Calculated properties

- TmPt3 (space group Pm-3m): AM05 (remark: 4f moments left out) total spin moment 0.00 μB/formula unit
- Np6PuO12 (space group R-3): DFT-r2SCAN net magnetic moment 26.00 μB/formula unit